{"compound": "La3Ga5HfO14", "space_group": "P321", "system": "temperature: 300", "method": "GGA-PBEsol", "maximum directional κ_lat at T = 300 K from the phonon BTE with PBEsol force constants [W/(m·K)]": 1.46, "orientation-averaged κph at 300 K with all elements monoisotopic, from PBEsol Boltzmann transport [W/(m·K)]": 1.22, "proportion of heat-carrying phonon scattering caused by 4-phonon interactions at 300 K (Peierls-Boltzmann equation, DFT-PBEsol) [%]": 19.3, "PBEsol BTE phonon MFP at 50% thermal conductivity accumulation at 300 K [nm]": 4.5, "a-axis lattice thermal conductivity at 300 K (BTE, PBEsol) [W/(m·K)]": 1.09, "lattice thermal conductivity along the b axis at 300 K from the Boltzmann transport equation with PBEsol [W/(m·K)]": 1.09}